Computed values

1. SbTh (space group Fm-3m): r2SCAN+rVV10 G-modulus 34.8 GPa, modulus of elasticity 92.1 GPa
2. Cr₂F₈W (space group P-1): r2SCAN+U G-modulus 21.7 GPa, modulus of elasticity 58.7 GPa, Poisson's ratio ν 0.35, density ρ 5.10 g cm⁻³, bulk modulus (K) 55.4 GPa, universal elastic anisotropy (A_U) 7.8
3. HfMn₂S₄ (space group P4₁22): DFT (r2SCAN) G-modulus 27.6 GPa, modulus of elasticity 73.3 GPa, Poisson's ratio ν 0.33, density ρ 4.76 g cm⁻³, bulk modulus (K) 71.6 GPa, universal elastic anisotropy (A_U) 0.60
4. FeNiSn₂Ta₂ (space group I-42d): DFT (r2SCAN) G-modulus 91.6 GPa, modulus of elasticity 234 GPa, Poisson's ratio ν 0.28, density ρ 11.3 g cm⁻³, bulk modulus (K) 174 GPa, universal elastic anisotropy (A_U) 0.11